First-principles data

crystal; symmetry; method; remark; result
orthorhombic Ba1 Co1 La2 O5; Immm, no. 71; r2SCAN meta-GGA; -; mean Co spin moment together with the spin it induces in its surroundings 2.92 μ_B
SrCoAs2; Cmcm; r2SCAN meta-GGA; The state that began with all its spins parallel has moments of quite other sizes, and lies 9.9 meV per spin above this order in r2SCAN, which is far less than in the model. So its spins don't follow the model, and none of these values can be relied on; mean Co spin moment together with the spin it induces in its surroundings 0.80 μ_B
triclinic Co1 F12 P2; P-1, no. 2; r2SCAN+U+rVV10; -; mean Co spin moment together with the spin it induces in its surroundings 3 μ_B
Ni2FeO2(BO3); Pbam; r2SCAN+U; -; mean Fe spin moment together with the spin it induces in its surroundings 5 μ_B